Simulation summary

Q: What does r²SCAN give for ZrTa3Ni2 (space group Fmm2)?
A: The partial DOS of Zr 4d states at E$_F$ per eV and Zr atom is 0.91, the partial DOS of Ta 5d states at E$_F$ per eV and Ta atom is 1.04 and the partial DOS of Ni 3d states at E$_F$ per eV and Ni atom is 0.42.

Q: What does r²SCAN give for Eu3BeO5 (space group Pnma)?
A: The partial DOS of Eu 5d states at E$_F$ per eV and Eu atom is 0.036, the partial DOS of Eu 4f states at E$_F$ per eV and Eu atom is 3.41 and the partial DOS of O 2p states at E$_F$ per eV and O atom is 0.12.

Task: estimate the r²SCAN result for SrPd2In2 (space group C2/m).
Answer: partial DOS of Sr 4d states at E$_F$ per eV and Sr atom 0.38, partial DOS of Pd 4d states at E$_F$ per eV and Pd atom 0.22, partial DOS of In 5s states at E$_F$ per eV and In atom 0.086 and partial DOS of In 5p states at E$_F$ per eV and In atom 0.55

Q: What does r²SCAN give for La$_2$Ir$_3$Al$_9$ (space group Cmcm, orthorhombic)?
A: The partial DOS of La 5d states at E$_F$ per eV and La atom is 0.66, the partial DOS of La 4f states at E$_F$ per eV and La atom is 0.069, the partial DOS of Ir 5d states at E$_F$ per eV and Ir atom is 0.30 and the partial DOS of Al 3p states at E$_F$ per eV and Al atom is 0.24.